DFT results

* Ag18PdN6Se5O18 (space group P1, No. 1): r2SCAN magnetic moment 2.00 μB/formula unit
* Pb2VO4 (space group I4/mmm): optB88-vdW (remark: other calculations of this phase find no net moment) magnetic moment 0.95 μB/formula unit
* Cu2MnAl Heusler alloy: PBEsol magnetic moment 3.42 μB/formula unit
* KGeF6 (space group R-3m, No. 166): r2SCAN magnetic moment 1.00 μB/formula unit
* TiCu4In (space group F-43m, No. 216): r2SCAN magnetic moment 0.00 μB/formula unit
* NaMn2Br6 (space group C2): r2SCAN magnetic moment 9.0 μB/formula unit
* PdSn7W8O32 (space group C2, No. 5): r2SCAN magnetic moment 0.00 μB/formula unit
* Heusler MnCo2Si: PBE magnetic moment 4.99 μB/formula unit